Computed values

Compound; Space group; Theory; Result
SnCdTe₂; #115; MACE-MPA-0 (machine-learned potential); "volume of the unit cell (Z = 2) 336.1 Å³; volume per atom 42.01 Å³"
Ba₂Ga₄AlGe₃; #115; r2SCAN meta-GGA; "volume of the unit cell 229.7 Å³; number of atoms in the cell 10; volume per atom 22.97 Å³"
VPt; Cmmm; HISS; "volume of the unit cell 111.0 Å³; number of atoms in the cell 8"
La2PdThO6; P4/mmm; r2SCAN meta-GGA; "volume of the unit cell 147.9 Å³; number of atoms in the cell 10"
Zr₄Pd₄SnGeSi₂; #6; r²SCAN+rVV10; "volume of the unit cell 232.1 Å³; number of formula units Z 1"
Ni₅Cu₇; #156; DFT (PBEsol); volume of the unit cell (12 atoms) 130.9 Å³
AgF₃ (silver trifluoride); #178; r²SCANh; "volume of the unit cell 341.5 Å³; number of formula units Z 6"
Pd4Te; P-421c; r²SCAN+SOC; "volume of the unit cell 171.7 Å³; number of atoms in the cell 10"
scheelite-type silver pertechnetate; -; r²SCAN+SOC; "volume of the unit cell (24 atoms) 324.3 Å³; volume per atom 13.51 Å³"
BaCu₄Sb₂; #65; MS-PBEl; volume of the unit cell (14 atoms) 293.3 Å³
FrKNaSb; #164; PET-MAD-S 1.6 (machine-learned potential); volume of the unit cell (Z = 2) 350.9 Å³
Sn₂Se₂S; #6; optPBE-vdW; "volume of the unit cell (Z = 2) 265.5 Å³; volume per atom 26.55 Å³"
chalcopyrite copper aluminum disulfide; -; r²SCANh; "volume of the unit cell 294.1 Å³; number of atoms in the cell 16"
Li₈SrCdB₄O₁₂; #10; MACE-MPA-0 (machine-learned potential); "volume of the unit cell 278.3 Å³; number of atoms in the cell 26"
NaAgClBr; #160; MACE-MPA-0 (machine-learned potential); "volume of the unit cell (hexagonal axes) 297.2 Å³; number of atoms in the cell 12"
SbGaO₃; #54; HSEsol+SOC; volume of the unit cell (Z = 4) 260.1 Å³